Ti₃VRh₂ (#65) was studied in r2SCAN, where its volume dependence of the magnetic moment, ∂ln m/∂ln V equals 4.28 and its bulk modulus of elasticity equals 179 GPa.